Within r2SCAN, TbNiAl2 [Cmcm, No. 63] is found to have a ρ(300 K) for 8 nm × 8 nm wire from r2SCAN of 23.4 micro-ohm cm.